Simulation summary

| Crystal | Symmetry | Functional | Result |
|---|---|---|---|
| Mg₂Ba₃ | No. 123 | DFT (r2SCAN) | unit cell volume 470.2 Å³; number of formula units Z 2 |
| In5PSb4 | R3m | PET-OMAD-S (machine-learned potential) | conventional cell volume (hexagonal axes) 979.3 Å³; number of formula units Z 3 |
| boron monoselenide | No. 166 | r2SCAN+D3(BJ) | unit cell volume (hexagonal axes) 194.1 Å³; number of formula units Z 6 |
| germanium ditelluride | No. 92 | hybrid DFT (HSE06) | unit cell volume 422.1 Å³; number of atoms in the cell 12 |
| ThK₂P₂ | No. 164 | r2SCAN+rVV10 | conventional cell volume 146.9 Å³; number of formula units Z 1 |
| PtNi₃Ba₈ | No. 166 | r2SCAN+rVV10 | volume of the unit cell (hexagonal axes) 1521 Å³; number of formula units Z 3 |
| RuRhSb2 | Pmn21 | r2SCAN+rVV10 | cell volume V 146.3 Å³; number of atoms in the cell 8; volume per atom 18.29 Å³ |
| CuFe₃O | No. 221 | BEEF-vdW | cell volume V (5 atoms) 56.87 Å³ |
| CoCu | Fd-3m | PET-OMat-S (machine-learned potential) | unit cell volume (Z = 16) 361.6 Å³ |
| Pd₂La₂PAsO₂ | No. 99 | optPBE-vdW | unit cell volume 149.1 Å³; number of atoms in the cell 8 |
| InNbHfC | No. 164 | DFT (r2SCAN) | unit cell volume (8 atoms) 133.4 Å³ |
| ZrGe₂SiO₈ | No. 35 | rigid-ion Morse (force field) | cell volume (24 atoms) 238.9 Å³ |
| Li5Sn2 | R-3m | DFT (PBEsol) | cell volume V (hexagonal axes) 368.8 Å³; number of atoms in the cell 21 |
| SmBS₃ | No. 33 | DFT (PBE) | unit cell volume 401.4 Å³; number of atoms in the cell 20 |
| Au2CuZrTe4 | I-42m | r2SCAN+SOC | unit cell volume (16 atoms) 484.4 Å³; volume per atom 30.28 Å³ |
| PtMnBr₆ | No. 148 | r2SCAN+U+rVV10 | conventional cell volume (hexagonal axes) 620.9 Å³; number of atoms in the cell 24; volume per atom 25.87 Å³ |
| InB3Sb2As2 | Amm2 | DFT (PBEsol) | unit-cell volume 303.6 Å³; number of formula units Z 2; volume per atom 18.97 Å³ |
| SnZrCu | No. 186 | PET-OMat-S (machine-learned potential) | conventional cell volume (6 atoms) 114.2 Å³ |
| SmRbSe₂ | No. 166 | DFT (PBE) | unit cell volume (hexagonal axes) 389.0 Å³; number of atoms in the cell 12 |
| AlSc₂LaO₆ | No. 155 | MACE-MPA-0 (machine-learned potential) | cell volume (hexagonal axes) 381.7 Å³; number of atoms in the cell 30 |
| Ga₃Fe₃Mn₂ | No. 12 | DFT (r2SCAN) | unit cell volume (16 atoms) 209.4 Å³ |
| PdAgRb₂Cl₆ | No. 225 | r2SCAN+rVV10 | volume of the conventional unit cell (Z = 4) 999.6 Å³ |
| Sn₄HfS₁₀ | No. 12 | r2SCAN+rVV10 | unit-cell volume (30 atoms) 691.3 Å³ |
| MgCa₂S₃ | No. 164 | WC | unit cell volume (Z = 1) 124.2 Å³ |